Calculated properties

1. non-crystalline iron-copper-silicon-boron (82.6 at.% Fe, 1 at.% Cu, 3.1 at.% Si and 13.3 at.% B): r2SCAN meta-GGA (remark: a learned potential made the glass) harmonic heat capacity (500 K) 0.482 J/(g K), harmonic heat capacity (600 K) 0.490 J/(g K)
2. ZrRu in contact with 4H-SiC (000-1): r2SCAN meta-GGA interface energy 2.17 J/m²
3. ScZrNi2 (Amm2): r2SCAN meta-GGA field gradient Vzz (Sc) -0.78 ×10²¹ V/m², field gradient's asymmetry (Sc) 0.43, quadrupole coupling size (Sc) 4.17 MHz, highest NQR line (Sc) 0.877 MHz, field gradient Vzz (Zr) 2.09 ×10²¹ V/m², field gradient's asymmetry (Zr) 0.03
4. Ca2SF2 (P-3m1), +3% shear strain between [0001] and [1-100]: DFT (PBEsol) static dielectric constant 9
5. ordered Ga0.5Al0.5As (P-3m1), Zn incorporated on the Ga sublattice (ZnGa), 1 in 9: optPBE-vdW (remark: doubtful: it includes the strain energy of another functional's geometry) substitution energy 0.1 eV
6. LiMgHgBi (F-43m): r2SCAN meta-GGA shear modulus 21.4 GPa, Young's modulus 54.5 GPa, Poisson ratio 0.27, density 8.00 g/cm³, hydrostatic bulk modulus 40.1 GPa, universal anisotropy index 1.1
7. hexagonal MoS2 (0001) with a cubic MgPd (110) overlayer: r²SCAN+rVV10 shortest distance across 2.50 Å, interface dipole -0.60 eV
8. Pd3In (Pm-3m): MACE-MPA-0 (machine-learned potential) lowest optical phonon at the zone centre (negative if imaginary) 101.1 cm⁻¹
9. dicobalt boride (Co2B) (I4/mcm), dilute-limit Fe incorporation: r2SCAN meta-GGA (remark: it replaces Co; with a chemical potential of 0.0 eV for the replaced atom) heat of solution from its element -0.13 eV
10. TiCo6Zn5 (P2/m): r2SCAN meta-GGA states at the Fermi level 0.44 per eV per atom
11. amorphous HfSiO4, interstitial B, mean over sites: HSE06 hybrid DFT (remark: this method failed its lab check; a learned potential made the glass) transition level above valence band (+3/+2) 4.13 eV, transition level below conduction band (+3/+2) 1.81 eV, transition level above valence band (+2/+1) 2.68 eV, transition level below conduction band (+2/+1) 3.26 eV, transition level above valence band (+3/+1) 3.41 eV, transition level below conduction band (+3/+1) 2.53 eV
12. AuPdCuSn (I-4m2): r²SCAN+SOC formation energy -0.2 eV per atom
13. orthorhombic CaCl2 (100) with an AlB2-type YSi2 (11-20) overlayer, fit 4: r²SCAN+rVV10 (remark: this method failed a lab check: work of separation) work of separation 0.280 J/m²
14. ordered Ag2Te0.5S2.5 (I4/m), (101)-oriented surface, outermost layer Ag, subsurface S, Ag, S and Te: r2SCAN meta-GGA work function 5.2 eV
15. Co3GeSi2 (P6/mmm): r2SCAN meta-GGA shear modulus 125 GPa, Young's modulus 311 GPa, Poisson ratio 0.24, density 6.72 g/cm³, hydrostatic bulk modulus 198 GPa, universal anisotropy index 0.09
16. Mg3Pt2Al (Fd-3m): r2SCAN meta-GGA states at the Fermi level 0.37 per eV per atom
17. α-trizinc divanadate: r2SCAN meta-GGA volume 11 Å³ per atom
18. Ti3Cu2Au2 (I4/mmm): r2SCAN meta-GGA volume 15 Å³ per atom
19. Y2ScAs2 (P4/mbm): r2SCAN meta-GGA formation energy -1.4 eV per atom
20. Na3Co(CO3)2Cl (Fd-3): r²SCAN+U field gradient Vzz (Na) -0.39 ×10²¹ V/m², field gradient's asymmetry (Na) 0.21, quadrupole coupling size (Na) 0.983 MHz, highest NQR line (Na) 0.495 MHz, field gradient Vzz (Co) 9.35 ×10²¹ V/m², field gradient's asymmetry (Co) 0.00
21. Zr0.233Ti0.767N (Fm-3m), chemically disordered alloy: r2SCAN meta-GGA volume 10 Å³ per atom
22. C4H14CdCl4N2 (P21/c), (011)-oriented surface, outermost layer HCl, subsurface H, from the bulk band edges: HSE06 hybrid DFT surface ionization energy 7.1 eV
23. La2YPdPt2Sn3 (Amm2): r2SCAN meta-GGA electrons per atom (filled shells, La 5d) 2.2, band centre from the Fermi level (filled shells, La 5d) -2.78 eV, electrons per atom (filled shells, La 4f) 0.2, band centre from the Fermi level (filled shells, La 4f) -2.20 eV, electrons per atom (filled shells, Y 4d) 1.9, band centre from the Fermi level (filled shells, Y 4d) -2.80 eV
24. Li3Zn2SbO6 (C2/m), W on Sb's site: r²SCAN with HSE06 band edges zero phonon line (hole capture at charge 0) 3.50 eV, relaxation energy (hole capture at charge 0) 1.13 eV, mean phonon energy (hole capture at charge 0) 74 meV, lower bound on the Huang Rhys factor (hole capture at charge 0) 15.4, emission peak if radiative (hole capture at charge 0) 2.37 eV
25. SrAg2F8 (I422): r2SCAN meta-GGA static dielectric constant 5
26. MnZr3Se6 (R-3): r2SCAN meta-GGA log moment slope with log volume 0.43, hydrostatic bulk modulus 51.2 GPa
27. LaAuSb2 (P4/nmm): rVV10 formation energy -0.7 eV per atom
28. Pd2CoNiSn8 (I4/mmm): vdW-DF-cx density of states within about 0.4 eV of the Fermi level 0.432 states/eV per atom
29. NbCo4Ag (F-43m): r2SCAN meta-GGA permittivity at 633 nm (ε1) -3.2, permittivity at 633 nm (ε2) 26
30. TiRuIrGa (F-43m): HSE06+SOC undoped conductivity over relaxation time (300 K) 0.00025 ×10¹⁸ per Ω m s, undoped conductivity over relaxation time (600 K) 0.10 ×10¹⁸ per Ω m s, undoped conductivity over relaxation time (900 K) 0.98 ×10¹⁸ per Ω m s
31. Cu2CdGeTe3Se (Cm): HSE06+SOC undoped Seebeck coefficient (300 K) -230 μV/K, undoped Seebeck coefficient (600 K) -166 μV/K, undoped Seebeck coefficient (900 K) -122 μV/K
32. CoTi2S4 (C2/m), (001)-oriented surface, 15.3 Å film: r²SCAN+rVV10 surface energy 1.9 J/m²